crystal; space group; method; result
DyCrO4; I4122; r2SCAN+U and HSE06; static dielectric constant ε_0 13
Br8 Na2 Os1 Tl1; P2/m, monoclinic; r2SCAN+rVV10; "critical temperature for antiferromagnetic order 25 K; magnetic transition temperature from mean-field theory (MFT) 36 K; paramagnetic Curie temperature θ_p -36 K; energy span of the magnon dispersion 18 meV; maximum spin wave speed c_max 13 km/s; velocity of the slowest spin waves 9.5 km/s"